According to DFT-r2SCAN, Au2 Ga2 Sn1 (space group P6_3/mmc, no. 194) has a resistivity times mean free path along worst axis of 24.4 ×10⁻¹⁶ Ω m².

At the DFT-r2SCAN level, Ag9 Ca3 La2 (space group C222, no. 21) shows a resistivity times mean free path along worst axis of 24.0 ×10⁻¹⁶ Ω m².